Computed values

1. K₂CdZn₂Te₄ (space group C2/m, #12): r²SCAN+rVV10 K-site Vzz -0.27 ×10²¹ V/m², EFG asymmetry parameter η at the K site 0.81, K NQCC (absolute value) 0.391 MHz, highest NQR transition frequency for K 0.216 MHz, Cd-site Vzz 15.0 ×10²¹ V/m², EFG asymmetry parameter η at the Cd site 0.04
2. La₄Ru₂Pd (space group Fdd2, #43): DFT (r2SCAN) Ru-site Vzz -10.5 ×10²¹ V/m², EFG asymmetry parameter η at the Ru site 0.29, Ru NQCC (absolute value) 117 MHz, highest NQR transition frequency for Ru 34.6 MHz, Pd-site Vzz -6.50 ×10²¹ V/m², EFG asymmetry parameter η at the Pd site 0.71
3. Pd₈AsP₂ (space group Cm, #8): DFT (r2SCAN) As-site Vzz 6.40 ×10²¹ V/m², EFG asymmetry parameter η at the As site 0.08, As NQCC (absolute value) 48.2 MHz, highest NQR transition frequency for As 24.1 MHz, P-site Vzz -1.30 ×10²¹ V/m², EFG asymmetry parameter η at the P site 0.28
4. CsAu₂PSe₄ (space group I222, #23): r²SCAN+rVV10 Se-site Vzz 43.4 ×10²¹ V/m², EFG asymmetry parameter η at the Se site 0.86
5. HfCo₆Ge₆ (space group P6/mmm, #191): DFT (r2SCAN) Hf-site Vzz -13.9 ×10²¹ V/m², EFG asymmetry parameter η at the Hf site 0.00, Hf NQCC (absolute value) 1136 MHz, highest NQR transition frequency for Hf 243 MHz, Co-site Vzz 1.38 ×10²¹ V/m², EFG asymmetry parameter η at the Co site 0.76
6. USn2Se4 (space group Pbam): r²SCAN+rVV10 Sn-site Vzz -6.87 ×10²¹ V/m², EFG asymmetry parameter η at the Sn site 0.00
7. KTaB₂O₆ (space group Pmn2₁, #31): DFT (r2SCAN) K-site Vzz 1.21 ×10²¹ V/m², EFG asymmetry parameter η at the K site 0.26, K NQCC (absolute value) 1.76 MHz, highest NQR transition frequency for K 0.889 MHz, Ta-site Vzz -15.7 ×10²¹ V/m², EFG asymmetry parameter η at the Ta site 0.29
8. Fr₂KInAs₂ (space group Ibam, #72): r²SCAN+rVV10 In-site Vzz 0.59 ×10²¹ V/m², EFG asymmetry parameter η at the In site 0.09, In NQCC (absolute value) 11.0 MHz, highest NQR transition frequency for In 1.83 MHz, As-site Vzz -16.0 ×10²¹ V/m², EFG asymmetry parameter η at the As site 0.07
9. Rb2MnGeBr6 (space group Fm-3m): r²SCAN+U+rVV10 Rb-site Vzz 0.00 ×10²¹ V/m², Mn-site Vzz 0.00 ×10²¹ V/m², Ge-site Vzz -0.162 ×10²¹ V/m², EFG asymmetry parameter η at the Ge site 0.00, Ge NQCC (absolute value) 0.768 MHz, highest NQR transition frequency for Ge 0.128 MHz
10. Ba₂InAsTe₅ (space group Cmc2₁, #36): r²SCAN+rVV10 In-site Vzz 4.86 ×10²¹ V/m², EFG asymmetry parameter η at the In site 0.50, In NQCC (absolute value) 90.7 MHz, highest NQR transition frequency for In 14.8 MHz, As-site Vzz -8.89 ×10²¹ V/m², EFG asymmetry parameter η at the As site 0.48
11. Ti4NiSi (space group P4/mcc): DFT (r2SCAN) Ti-site Vzz 1.26 ×10²¹ V/m², EFG asymmetry parameter η at the Ti site 0.48, Ti NQCC (absolute value) 7.53 MHz, highest NQR transition frequency for Ti 1.58 MHz, Ni-site Vzz -0.99 ×10²¹ V/m², EFG asymmetry parameter η at the Ni site 0.00
12. Sr₂ScF₇ (space group P2₁/c, #14): DFT (r2SCAN) Sc-site Vzz -1.85 ×10²¹ V/m², EFG asymmetry parameter η at the Sc site 0.72, Sc NQCC (absolute value) 9.84 MHz, highest NQR transition frequency for Sc 1.99 MHz